Calculated properties

MACE-MPA-0 (machine-learned potential) run on CoFe [P3m1] finished: unit cell volume (Z = 3) = 69.88 Å³, volume per atom = 11.65 Å³